DFT results

- C49 HfSi2 in Cmcm, interstitial Cl: r2SCAN ΔV_rel(Cl_i) 25.6 Å3, change in total cell magnetisation on addition of one chlorine atom 0.00 μB